DFT results

| Formula | Space group | Theory | Remark | Result |
|---|---|---|---|---|
| Ba8O(O2)7 | I4mm | r2SCAN | - | cell volume 789.8 Å³; number of atoms in the cell 46 |
| Mg9FeO10(OH)2 | P3m1, #156 | r²SCAN+rVV10 | - | cell volume (Z = 1) 220.6 Å³ |
| CaGeTe2 | Pm, #6 | r2SCAN | - | cell volume 125.0 Å³; number of formula units Z 1; volume per atom 31.24 Å³ |
| MoN2 | P-6m2, #187 | r2SCAN | - | cell volume 28.35 Å³; number of formula units Z 1; volume per atom 9.450 Å³ |
| Rb3Cu2NiF9 | C2, #5 | r²SCAN+U | - | cell volume (30 atoms) 414.3 Å³ |
| TaInS2 | P-6m2, #187 | PET-OMAD-S (machine-learned potential) | - | cell volume (Z = 1) 80.51 Å³; volume per atom 20.13 Å³ |
| H3PO4 | P21/c, #14 | BLYP | it relaxed far from the starting structure | cell volume (32 atoms) 597.4 Å³ |
| TiNi2Pt | Fm-3m, #225 | LDA | - | cell volume 197.7 Å³; number of formula units Z 4 |
| Zn3BN3 | P3, #143 | r2SCAN | - | cell volume (Z = 4) 339.1 Å³ |
| La5Sb4S | I4/m | r²SCAN+rVV10 | - | cell volume 658.8 Å³; number of atoms in the cell 20 |
| Cd3ZnSe4 | I-42m | SevenNet-0 (machine-learned potential) | - | cell volume (16 atoms) 452.2 Å³; volume per atom 28.26 Å³ |
| Sr2MoOS3 | Cmcm, #63 | r2SCAN | - | cell volume (Z = 4) 586.0 Å³ |
| pyrochlore-type In2Si2O7 | - | r2SCAN | - | cell volume (Z = 8) 839.0 Å³ |
| Co22InB6 | Fm-3m, #225 | PBE | - | cell volume 1158 Å³; number of atoms in the cell 116 |
| SrHgTe2 | R-3m, #166 | PET-MAD-S 1.6 (machine-learned potential) | - | cell volume (hexagonal axes, 12 atoms) 397.9 Å³; volume per atom 33.16 Å³ |
| orthorhombic Cu2GeSe3 | Imm2 | r2SCAN | - | cell volume (12 atoms) 258.9 Å³ |
| SrCaIr3Rh | R3m, #160 | r2SCAN | - | cell volume (hexagonal axes) 332.3 Å³; number of atoms in the cell 18 |
| LuCu4Ga | Cmmm, #65 | r²SCAN+SOC | - | cell volume 174.6 Å³; number of formula units Z 2 |
| cubic BaSnO3 | Pm-3m, #221 | MS2 | - | cell volume 70.36 Å³; number of atoms in the cell 5; volume per atom 14.07 Å³ |
| BaCuGa3 | I4mm, #107 | PBEsol | - | cell volume 208.7 Å³; number of formula units Z 2 |
| CsNaCrF6 | Imma, #74 | PBE+U | - | cell volume (Z = 4) 622.4 Å³ |
| AuSbS2 | P3m1, #156 | PBEsol | - | cell volume 100.7 Å³; number of formula units Z 1; volume per atom 25.18 Å³ |
| half-Heusler YPtSb | - | SCAN | - | cell volume (12 atoms) 279.0 Å³ |
| ordered Cd0.5Zn0.5Se | R3m, #160 | PBEsol | - | cell volume (hexagonal axes) 301.1 Å³; number of atoms in the cell 12 |
| L21 MnIr2Al | - | PBEsol | - | cell volume 214.9 Å³; number of atoms in the cell 16; volume per atom 13.43 Å³ |
| Sr2CaMgCl8 | Immm | PET-OMat-S (machine-learned potential) | - | cell volume 716.8 Å³; number of atoms in the cell 24 |
| YCuSnS3 | P21/m, #11 | SG4 | - | cell volume (Z = 2) 243.9 Å³ |
| YAu2Al2 | I4/mmm, #139 | HSE06 | - | cell volume (Z = 2) 197.6 Å³; volume per atom 19.76 Å³ |
| CdGaAlSeS2Te | P1, #1 | AM05 | - | cell volume (7 atoms) 182.1 Å³; volume per atom 26.01 Å³ |
| CuTi5Te10 | Cm | r2SCAN | - | cell volume 876.2 Å³; number of formula units Z 2; volume per atom 27.38 Å³ |
| hcp Pd | - | r2SCAN | - | cell volume 30.01 Å³; number of atoms in the cell 2 |
| Mg6SSe5 | C2/m, #12 | PBEsol | - | cell volume 474.0 Å³; number of atoms in the cell 24; volume per atom 19.75 Å³ |